DFT results

compound, symmetry, theory, result
IrSe2Br12, #12, r²SCAN+rVV10, volume of the conventional unit cell 906.9 Å³; number of atoms in the cell 30
Sr2PtP (strontium platinum phosphide), #38, BEEF-vdW, unit cell volume (Z = 2) 216.8 Å³; volume per atom 27.10 Å³
Cr2SnO5, C2/c, r²SCAN+U+rVV10, volume of the unit cell 334.1 Å³; number of formula units Z 4
Cd-Ni compound CdNi2, #62, r²SCAN+rVV10, volume of the unit cell 156.6 Å³; number of formula units Z 4; volume per atom 13.05 Å³
rhombohedral KNbO3, R3m, DFT (PBE), "unit cell volume (hexagonal axes, Z = 3) 200.6 Å³"
Ca-Pt-In compound CaPtIn2, #63, DFT (r2SCAN), volume of the conventional unit cell (Z = 4) 362.9 Å³
Cd2TiSnO6 (cadmium titanium tin oxide), #146, PET-MAD-S 1.6 (machine-learned potential), "unit-cell volume (hexagonal axes, Z = 3) 372.2 Å³"
Sr2H4Se3S, #8, rVV10, unit cell volume (20 atoms) 476.7 Å³; volume per atom 23.83 Å³
ordered In0.75Ga0.25As, #115, PET-OMAD-S (machine-learned potential), cell volume (8 atoms) 214.7 Å³
MgGeO2, #166, LDA+U, "cell volume V (hexagonal axes, 12 atoms) 130.9 Å³"
C4H8I4Sn, P-421c, CHGNet 0.3.0+D3(BJ) (machine-learned potential), volume of the conventional unit cell 614.0 Å³; number of formula units Z 2; volume per atom 18.06 Å³
BaSnMoO6, Pc, DFT (r2SCAN), volume of the conventional unit cell 1100 Å³; number of atoms in the cell 72
Cs2SnSb2, Ibam, hybrid DFT (HSE06), cell volume V 961.5 Å³; number of atoms in the cell 20; volume per atom 48.08 Å³
K2NiO3 (potassium nickel oxide), #15, DFT (r2SCAN), volume of the conventional unit cell (Z = 4) 356.4 Å³
Si5GeN8, Pm, DFT (PBEsol), volume of the unit cell 150.8 Å³; number of formula units Z 1
Ba2SrPb2Nb4O15, #156, DFT (r2SCAN), volume of the unit cell 333.3 Å³; number of formula units Z 1
Ba5Ta4O15, P-3m1, DFT (PBEsol), unit-cell volume (Z = 1) 338.8 Å³
Ni4SiGe3, #31, DFT-LDA, volume of the conventional unit cell 197.9 Å³; number of formula units Z 2; volume per atom 12.37 Å³
CsFeO2 (cesium iron oxide), #122, DFT (PBE), unit cell volume 299.5 Å³; number of atoms in the cell 16
C8H6Cu2I2N2, P21/c, r²SCAN+rVV10, cell volume 1028 Å³; number of atoms in the cell 80
C15H10Br2N2O2, #2, r²SCAN+rVV10, cell volume (Z = 2) 693.8 Å³
TaRhGe (tantalum rhodium germanide), #62, DFT (r2SCAN), unit cell volume 182.8 Å³; number of formula units Z 4
BeZn3S2Se2, Amm2, PET-OMat-S+D3(BJ) (machine-learned potential), cell volume V 312.1 Å³; number of formula units Z 2
Th2InN, P4/nmm, DFT (r2SCAN), cell volume V 206.6 Å³; number of atoms in the cell 8
La2Pd2Cu, C2/m, hybrid DFT (HSE06), unit cell volume (20 atoms) 470.8 Å³
Ta2Si, I4/mcm, DFT (r2SCAN), unit-cell volume (12 atoms) 192.1 Å³
La4NiBr5 (lanthanum nickel bromide), #71, r²SCAN+rVV10, unit-cell volume (Z = 2) 604.2 Å³
Sr2Zn3AlGe4 (strontium zinc aluminum germanide), #115, DFT (r2SCAN), unit cell volume (Z = 1) 205.6 Å³
Ni-Sn compound Ni9Sn, #65, DFT (r2SCAN), cell volume V (Z = 2) 227.2 Å³
SnGeTe2, #160, DFT (PBE), cell volume (hexagonal axes) 366.8 Å³; number of formula units Z 3
marcasite-type OsSb2, -, LAK, unit cell volume (Z = 2) 135.1 Å³
B2 RhGa, -, revTPSS, volume of the unit cell 26.84 Å³; number of formula units Z 1